Computed values

Ca2Hf2Ge2O [I4/mmm] by r²SCAN => conventional cell volume (14 atoms) 293.3 Å³, volume per atom 20.95 Å³
α-CuN3 by HSE => conventional cell volume (Z = 8) 586.9 Å³, volume per atom 18.34 Å³
C [Fmmm] by rVV10 => conventional cell volume 72.01 Å³, number of atoms in the cell 8
Al4AsP3 [P-43m] by r²SCAN => conventional cell volume 168.4 Å³, number of formula units Z 1
Sc3N2S [P63/mmc] by r²SCAN => conventional cell volume 159.7 Å³, number of atoms in the cell 12
wurtzite SiGe [P63mc] by r²SCAN => conventional cell volume 85.56 Å³, number of formula units Z 2
PuCuSbH [P3m1] by r²SCAN => conventional cell volume 71.16 Å³, number of atoms in the cell 4
ordered Hf1.5Ti2.5CN2 [P1] by GGA-PBEsol => conventional cell volume (14 atoms) 165.4 Å³
Ge2NbF9 [P-3c1] by r2SCAN+rVV10 => conventional cell volume 365.3 Å³, number of formula units Z 2
KLaHf2O6 [P4/mmm] by r²SCAN => conventional cell volume (10 atoms) 137.0 Å³
Cs5GdS4 [P4_2mc] by GGA-PBE => conventional cell volume 926.8 Å³, number of formula units Z 2
MnPd5P [P4/mmm] by HSE => conventional cell volume 104.8 Å³, number of atoms in the cell 7
Rb4PaNp3S8 [R-3m] by r2SCAN+rVV10 => conventional cell volume (hexagonal axes, 48 atoms) 1348 Å³
Hf2CrRe3 [P6_3/mmc] by GGA-PBE => conventional cell volume (Z = 2) 201.0 Å³, volume per atom 16.75 Å³
CaLaCoAlO6 [R3] by r2SCAN+U => conventional cell volume (hexagonal axes, Z = 3) 315.6 Å³
Sn2Mg2S3Se [Pmm2] by r²SCAN => conventional cell volume 230.4 Å³, number of formula units Z 1